When a Si substitutional on Ga complexed with a N substitutional on P in 3C-gallium monophosphide is calculated with r2SCAN, the transition level above valence band (+1/0) is 1.41 eV and the transition level above valence band (0/-1) is 1.57 eV.
We ran HSE06 on a H interstitial in Ba2OSe (space group Pmn2_1) and found that its transition level above valence band (+1/-1) is 2.17 eV and its transition level below conduction band (+1/-1) is 0.73 eV.
When a F substitutional on O in BaSiP2O8 (space group C2/m) (site 4i at 0.32 0 0.88) is calculated with HSE06 (remark: further charges may be stable), the transition level above valence band (+1/-1) is 4.27 eV and the transition level below conduction band (+1/-1) is 3.12 eV.
When Li on Sr's site in SrCa3Te4 (space group Cmmm) is calculated with HSE06 (remark: further charges may be stable), the transition level above valence band (0/-1) is 0.05 eV and the transition level below conduction band (0/-1) is 2.26 eV.
We ran DD-RSH-CAM on a B substitutional on Sn in Sn2RuNiNb2 (space group I-42d) and found that its transition level above valence band (0/-1) is 0.00 eV and its transition level below conduction band (0/-1) is 0.29 eV.
When a C substitutional on O in WSb2O6 (space group P-1) (site 2i at 0.02 0.74 0.94) is calculated with HSE06, the transition level above valence band (+4/+3) is 1.83 eV and the transition level below conduction band (+4/+3) is 0.61 eV.
We ran r2SCAN with HSE06 band edges on C on O's site in Sc6WO12 (space group R-3) (site 18f at 0.02 0.18 0.88) (remark: further charges may be stable) and found that its transition level above valence band (+4/0) is 2.72 eV, its transition level below conduction band (+4/0) is 1.94 eV, its transition level above valence band (0/-2) is 2.90 eV and its transition level below conduction band (0/-2) is 1.76 eV.
We ran HSE06 on a Zr substitutional on La in monoclinic lanthanum orthotantalate (remark: further charges may be stable) and found that its transition level above valence band (+2/+1) is 0.86 eV and its transition level below conduction band (+2/+1) is 4.17 eV.
When a Mg antisite on the Ga site in Ga2MgSe2S2 (space group R-3m) is calculated with r2SCAN+rVV10 with HSE06 band edges, the transition level above valence band (+1/0) is 0.53 eV, the transition level below conduction band (+1/0) is 1.85 eV, the transition level above valence band (0/-1) is 0.62 eV and the transition level below conduction band (0/-1) is 1.76 eV.
When interstitial H in HfTiO4 (space group I41/a) is calculated with DD-RSH-CAM, the transition level above valence band (+1/0) is 4.06 eV, the transition level below conduction band (+1/0) is 1.91 eV, the transition level above valence band (0/-1) is 5.57 eV and the transition level below conduction band (0/-1) is 0.39 eV.
When a Li substitutional on Zn in ordered Mg0.8Zn0.2Se (space group R3m) is calculated with r2SCAN+rVV10 with HSE06 band edges (remark: further charges may be stable), the transition level above valence band (0/-1) is 0.85 eV and the transition level below conduction band (0/-1) is 2.20 eV.
We ran r2SCAN with HSE06 band edges on a Mg substitutional on Al in Al6NaRb2F21 (space group C2) (site 4c at 0.19 0.72 0.31) (remark: further charges may be stable; By its imaginary polar vibration the perfect crystal would distort at 0 K, and these numbers are for the undistorted form) and found that its transition level above valence band (0/-1) is 3.54 eV and its transition level below conduction band (0/-1) is 6.03 eV.